Task: estimate the r2SCAN+rVV10 with HSE06 band edges result for a Mg-for-Y substitution in orthorhombic BaYAgTe₃ [Cmcm, No. 63].
Answer: transition level above valence band (0/-1) 0.02 eV and transition level below conduction band (0/-1) 1.34 eV

Q: What does HSE give for a pair made of a Si-for-Ga substitution and an In-site vacancy in CuAu-I ordered In₀.₅Ga₀.₅As (ordered alloy) (remark: Si_Ga–v_In(+1) can rearrange into a lower defect; Si_Ga–v_In can rearrange into a lower defect; at or just beyond a band edge in HSE06)?
A: The transition level above valence band (+1/0) is -0.08 eV and the transition level below conduction band (+1/0) is 0.71 eV.

Q: What does DD-RSH-CAM give for a Si-for-Ga substitution in monoclinic AuGaS₂ [Cc, No. 9]?
A: The transition level above valence band (+1/-1) is 2.10 eV, the transition level below conduction band (+1/-1) is 0.50 eV, the transition level above valence band (-1/-2) is 2.54 eV and the transition level below conduction band (-1/-2) is 0.07 eV.

Task: estimate the r2SCAN with HSE06 band edges result for P on Si's site in gamma-Ca2SiO4 [Pnma].
Answer: transition level above valence band (+1/-1) 5.03 eV and transition level below conduction band (+1/-1) 0.90 eV

Task: estimate the HSE result for interstitial C in melt-quenched amorphous O₀.₆Y₀.₄ (averaged over sites) (remark: this method failed its lab check; a learned potential made the glass).
Answer: transition level above valence band (+2/-2) 3.57 eV and transition level below conduction band (+2/-2) 1.58 eV

Task: estimate the HSE result for an O-site vacancy in bixbyite Sc₂O₃.
Answer: transition level above valence band (+2/+1) 3.44 eV, transition level below conduction band (+2/+1) 2.26 eV, transition level above valence band (+1/0) 4.22 eV, transition level below conduction band (+1/0) 1.48 eV, transition level above valence band (0/-1) 5.45 eV and transition level below conduction band (0/-1) 0.24 eV

Q: What does HSE give for a F-for-O substitution in tetragonal Sr₃O(CO₄) [I4/mcm, No. 140] (4c (0, 0, 0)) (remark: further charges may be stable)?
A: The transition level above valence band (+1/0) is 6.08 eV and the transition level below conduction band (+1/0) is 0.50 eV.

Q: What does r2SCAN with HSE06 band edges give for a Cr-for-Y substitution in YAG (Y₃Al₅O₁₂) [Ia3̄d, No. 230] (remark: further charges may be stable)?
A: The transition level above valence band (+2/+1) is 0.43 eV, the transition level below conduction band (+2/+1) is 5.82 eV, the transition level above valence band (+1/0) is 1.68 eV, the transition level below conduction band (+1/0) is 4.58 eV, the transition level above valence band (0/-1) is 4.25 eV and the transition level below conduction band (0/-1) is 2.00 eV.

Q: What does HSE give for a Cl-for-S substitution in monoclinic SrB₂S₄ [P2₁/c, No. 14] (reduced coordinates (0.27, 0.01, 0.86), position 4e)?
A: The transition level above valence band (+1/-1) is 2.11 eV and the transition level below conduction band (+1/-1) is 1.71 eV.

Q: What does r2SCAN+rVV10 with HSE06 band edges give for a Tm-for-Pb substitution in rock-salt PbTe [Fm3̄m, No. 225] (remark: further charges may be stable; 4f levels left out)?
A: The transition level above valence band (+1/0) is 1.15 eV and the transition level below conduction band (+1/0) is 0.00 eV.

Q: What does HSE give for a Sn-for-Bi substitution in sillenite-type Bi₁₂GeO₂₀?
A: The transition level above valence band (+1/-1) is 2.11 eV and the transition level below conduction band (+1/-1) is 1.51 eV.

Q: What does r2SCAN with HSE06 band edges give for a Mg-for-Ga substitution in monoclinic ordered Ga₀.₁₂₅Al₀.₈₇₅N [Cm, No. 8] (remark: further charges may be stable)?
A: The transition level above valence band (0/-1) is 1.03 eV and the transition level below conduction band (0/-1) is 4.20 eV.

Q: What does r2SCAN+rVV10 with HSE06 band edges give for a Si-for-Al substitution in orthorhombic AuAlSe₂ [Ibam, No. 72]?
A: The transition level above valence band (+1/0) is 1.20 eV, the transition level below conduction band (+1/0) is 0.83 eV, the transition level above valence band (0/-1) is 1.27 eV and the transition level below conduction band (0/-1) is 0.76 eV.

Task: estimate the PBE0 result for Ga on Al's site next to Ti on Al's site in α-Al2O3 [R-3c].
Answer: transition level above valence band (+1/0) 4.46 eV, transition level above valence band (0/-1) 6.64 eV and transition level above valence band (-1/-3) 8.18 eV

Task: estimate the r2SCAN+rVV10 with HSE06 band edges result for interstitial H in Cu2ZrTe3 [C2/m].
Answer: transition level above valence band (0/-1) 0.07 eV and transition level below conduction band (0/-1) 0.23 eV

Task: estimate the r2SCAN with HSE06 band edges result for a Cl-on-N antisite in monoclinic La(CN₂)Cl [P2₁/m, No. 11] (reduced coordinates (0.12, 0.25, 0.88), position 2e) (remark: further charges may be stable).
Answer: transition level above valence band (0/-2) 3.65 eV, transition level below conduction band (0/-2) 1.01 eV, transition level above valence band (-2/-4) 4.18 eV and transition level below conduction band (-2/-4) 0.48 eV

Q: What does r2SCAN+rVV10 with HSE06 band edges give for a Co-for-Cu substitution in monoclinic Cu₂CdGeTeSe₃ [Cm, No. 8] (remark: further charges may be stable)?
A: The transition level above valence band (+1/0) is 0.55 eV and the transition level below conduction band (+1/0) is 0.25 eV.

Task: estimate the HSE result for a pair made of a F-for-O substitution and a Mg-for-Hf substitution in ordered Hf₀.₅Zr₀.₅O₂ [Pc, No. 7] (ordered alloy) (remark: the host may rearrange around F_O–Mg_Hf(+1)).
Answer: transition level above valence band (+1/-1) 1.26 eV and transition level below conduction band (+1/-1) 4.33 eV

Task: estimate the DD-RSH-CAM result for Si on Be's site in BaBe2Si2O7 [Pmn21].
Answer: transition level above valence band (+2/0) 6.89 eV, transition level below conduction band (+2/0) 2.98 eV, transition level above valence band (0/-2) 8.26 eV and transition level below conduction band (0/-2) 1.60 eV

Task: estimate the HSE result for a vanadium-for-Hf substitution in melt-quenched amorphous O₀.₆₆₆₇Hf₀.₁₆₆₇Si₀.₁₆₆₇ (averaged over sites) (remark: this method failed its lab check; a learned potential made the glass).
Answer: transition level above valence band (+1/0) 1.84 eV, transition level below conduction band (+1/0) 4.10 eV, transition level above valence band (0/-1) 3.18 eV, transition level below conduction band (0/-1) 2.76 eV, transition level above valence band (-1/-2) 5.02 eV and transition level below conduction band (-1/-2) 0.92 eV

Task: estimate the DD-RSH-CAM result for Li on Sr's site in Sr3Ga2O6 [I4/mmm] (site 4e at 0 0 0.18) (remark: further charges may be stable).
Answer: transition level above valence band (0/-1) 1.39 eV and transition level below conduction band (0/-1) 2.95 eV

Q: What does HSE give for interstitial H in tetragonal Ca₄GeP₄ [P4₂/nmc, No. 137]?
A: The transition level above valence band (+1/0) is 0.78 eV and the transition level below conduction band (+1/0) is 0.03 eV.

Q: What does DD-RSH-CAM give for a W-for-Ta substitution in monoclinic TaVO₅ [P2₁/c, No. 14] (reduced coordinates (0.06, 0.25, 0.36), position 4e) (remark: further charges may be stable)?
A: The transition level above valence band (+1/-1) is 3.77 eV and the transition level below conduction band (+1/-1) is 1.36 eV.

Q: What does HSE give for a Se interstitial in tetragonal In₂TeSe₂ [I4₁md, No. 109] (remark: further charges may be stable)?
A: The transition level above valence band (0/-2) is 2.08 eV and the transition level below conduction band (0/-2) is 0.12 eV.

Q: What does HSE give for an O-on-F antisite in orthorhombic SrVO₂(SeO₃)F [Pbca, No. 61]?
A: The transition level above valence band (+1/-1) is 2.09 eV and the transition level below conduction band (+1/-1) is 2.39 eV.

Q: What does r²SCAN give for Al on Si's site next to Ga on Si's site in alpha-quartz SiO2 [P3221]?
A: The transition level above valence band (0/-1) is 0.58 eV and the transition level above valence band (-1/-2) is 2.53 eV.

Q: What does DD-RSH-CAM give for an Al-for-Mg substitution in trigonal Sr₃Mg₂Cu₂As₄ [P3̄m1, No. 164]?
A: The transition level above valence band (+1/0) is 1.10 eV and the transition level below conduction band (+1/0) is 0.04 eV.

Q: What does HSE give for a Ga-site vacancy in orthorhombic Ga₂S₃ [Imm2, No. 44]?
A: The transition level above valence band (-1/-3) is 1.69 eV and the transition level below conduction band (-1/-3) is 0.89 eV.

Task: estimate the r2SCAN with HSE06 band edges result for O vacancy in ErMoO4Cl [C2/m] (site 4i at 0.46 0 0.2) (remark: further charges may be stable; 4f levels left out).
Answer: transition level above valence band (+2/+1) 2.38 eV, transition level below conduction band (+2/+1) 1.37 eV, transition level above valence band (+1/0) 3.12 eV and transition level below conduction band (+1/0) 0.63 eV

Q: What does HSE give for a Cl-for-O substitution in hexagonal BaGa(BO₃)F₂ [P6₃/m, No. 176]?
A: The transition level above valence band (+1/-1) is 5.77 eV and the transition level below conduction band (+1/-1) is 1.44 eV.

Task: estimate the r2SCAN+rVV10 with HSE06 band edges result for interstitial Cu in trigonal Pd₃P₂S₈ [P3̄m1, No. 164].
Answer: transition level above valence band (+1/0) 1.97 eV and transition level below conduction band (+1/0) 0.62 eV

Task: estimate the HSE result for a pair made of a Ca-for-Ga substitution and a P-for-N substitution in wurtzite GaN [P6₃mc, No. 186] (remark: Ca_Ga–P_N(+5) can rearrange into a lower defect; Ca_Ga–P_N(+5) may not be converged; Ca_Ga–P_N can rearrange into a lower defect).
Answer: transition level above valence band (+5/+1) 0.48 eV and transition level below conduction band (+5/+1) 2.72 eV